Computed values

lithium nitrate in R-3c, free holes by r2SCAN + spin-orbit coupling → Seebeck coefficient at 600 K (doping 1e+18 per cm³) 895 μV/K, Seebeck coefficient at 600 K (doping 1e+19 per cm³) 697 μV/K, Seebeck coefficient at 600 K (doping 1e+20 per cm³) 499 μV/K, Seebeck coefficient at 600 K (doping 1e+21 per cm³) 299 μV/K
Rb₂Ta₃MoO₁₂ in R-3m by HSE06 hybrid DFT → sizes of the largest moments within atomic spheres (O) 0.15 μB